First-principles data

- DyNiGa$_{4}$ (Cmcm, No. 63): r²SCAN average Bader charge of Dy 1.51 e, average Bader charge of Ni -0.75 e, average Bader charge of Ga -0.19 e
- C6H12Cl2GeSe2 (Cmc21): r2SCAN+rVV10 average Bader charge of Ge 0.97 e, average Bader charge of C -0.11 e, average Bader charge of H 0.05 e, average Bader charge of Se 0.17 e, average Bader charge of Cl -0.65 e
- CaYON (P4/mmm, No. 123): r²SCAN average Bader charge of Ca 1.48 e, average Bader charge of Y 2.01 e, average Bader charge of O -1.52 e, average Bader charge of N -1.98 e
- Zn$_{2}$SnSiN$_{4}$ (I-4, No. 82): r²SCAN average Bader charge of Zn 1.11 e, average Bader charge of Sn 2.04 e, average Bader charge of Si 3.15 e, average Bader charge of N -1.85 e
- Li$_{2}$CdCl$_{4}$ (Imma, No. 74): r²SCAN average Bader charge of Li 0.91 e, average Bader charge of Cd 1.23 e, average Bader charge of Cl -0.76 e
- NaLi$_{2}$AsS$_{4}$ (I-42m, No. 121): r²SCAN average Bader charge of Na 0.88 e, average Bader charge of Li 0.89 e, average Bader charge of As 1.23 e, average Bader charge of S -0.97 e
- Cu$_{2}$MgO$_{4}$ (I4$_{1}$/amd, No. 141): r²SCAN average Bader charge of Cu 1.33 e, average Bader charge of Mg 1.76 e, average Bader charge of O -1.11 e
- FeIr$_{4}$Ga$_{3}$ (P4/mmm, No. 123): r²SCAN average Bader charge of Fe 0.89 e, average Bader charge of Ir -0.88 e, average Bader charge of Ga 0.88 e